Calculated properties

We ran r²SCAN on CaGeS₂ [Pmc2₁, #26] and found that its shear modulus G is 29.8 GPa, its Young's modulus is 73.6 GPa, its Poisson ratio (ν) is 0.23, its mass density is 3.47 g cm⁻³, its incompressibility K is 44.6 GPa and its universal anisotropy factor AU is 1.3. We ran r²SCAN on Ni₃GaO₇ [P1̄, #2] and found that its shear modulus G is 59 GPa and its Young's modulus is 152 GPa. We ran r²SCAN on Ti₃Cu₂Au₂ [I4/mmm, #139] and found that its shear modulus G is 71.0 GPa, its Young's modulus is 185 GPa, its Poisson ratio (ν) is 0.30, its mass density is 10.3 g cm⁻³, its incompressibility K is 157 GPa and its universal anisotropy factor AU is 1.1. When SrCaZnSn [F4̄3m, #216] is calculated with r²SCAN, the shear modulus G is 27.3 GPa, the Young's modulus is 64.9 GPa, the Poisson ratio (ν) is 0.19, the mass density is 4.45 g cm⁻³, the incompressibility K is 35.0 GPa and the universal anisotropy factor AU is 0.03. When V₇S₈ [P1̄, #2] is calculated with r²SCAN, the shear modulus G is 65.0 GPa, the Young's modulus is 158 GPa, the Poisson ratio (ν) is 0.22, the mass density is 4.18 g cm⁻³, the incompressibility K is 92.4 GPa and the universal anisotropy factor AU is 0.36. In the lab, V7S8 (eliopoulosite, P3221) shows a density of 4.545 g/cm³ (single crystal, from empirical formula with minor Ni, Fe, Co, Mo, X-ray density). We ran r²SCAN+U on CaFeP₄O₁₂ [C2/c, #15] and found that its shear modulus G is 30.7 GPa, its Young's modulus is 77.3 GPa, its Poisson ratio (ν) is 0.26, its mass density is 2.92 g cm⁻³, its incompressibility K is 51.4 GPa and its universal anisotropy factor AU is 1.4. When ordered MnSb₀.₂₅As₀.₇₅ [P6̄m2, #187] is calculated with r²SCAN, the shear modulus G is 38.1 GPa, the Young's modulus is 95.0 GPa, the Poisson ratio (ν) is 0.25, the mass density is 6.36 g cm⁻³, the incompressibility K is 62.1 GPa and the universal anisotropy factor AU is 0.40. We ran r²SCAN on Ca3P4O13 [C2/c] and found that its shear modulus G is 29.0 GPa, its Young's modulus is 76.7 GPa, its Poisson ratio (ν) is 0.33, its mass density is 3.03 g cm⁻³, its incompressibility K is 68.9 GPa and its universal anisotropy factor AU is 1.6. We ran r²SCAN on Ni4Ir [I4/m] and found that its shear modulus G is 106 GPa, its Young's modulus is 276 GPa, its Poisson ratio (ν) is 0.31, its mass density is 12.4 g cm⁻³, its incompressibility K is 239 GPa and its universal anisotropy factor AU is 0.82. When Na₃AgCl₄ [I4/mmm, #139] is calculated with r²SCAN, the shear modulus G is 15.3 GPa, the Young's modulus is 39.5 GPa, the Poisson ratio (ν) is 0.29, the mass density is 3.03 g cm⁻³, the incompressibility K is 32.0 GPa and the universal anisotropy factor AU is 0.41. When ZrNiSi₂ [Pbam, #55] is calculated with r²SCAN, the shear modulus G is 89 GPa and the Young's modulus is 227 GPa.